{"compound": "IrMgLiH6", "space_group": "P-43m, #215", "method": "r2SCAN shifted to the HSE06 gap", "onset of direct absorption at 10 per μm [eV]": 6.11, "direct absorption at 589 nm [per μm]": 0.00, "efficiency of an ideal solar cell 0.5 μm thick by direct absorption [%]": 0.0}
{"compound": "elpasolite ErNaRb2F6", "method": "r2SCAN shifted to the HSE06 gap", "onset of direct absorption at 10 per μm [eV]": 9.87, "direct absorption at 589 nm [per μm]": 0.00, "efficiency of an ideal solar cell 0.5 μm thick by direct absorption [%]": 0.0}